Formula  Space group  Functional  Spectral width of the indefinite-permittivity range [eV]  Average imaginary part of the interband relative permittivity (800–2500 nm)
Cu₂PdSr₂  No. 15  r2SCAN  0.00  29
Sn₆InBa₂  No. 164  r2SCAN  0.00  40
Ir₃Hf₂Sc  No. 123  r2SCAN  0.00  26
CuPt₂Li₆  No. 166  r2SCAN  0.00  14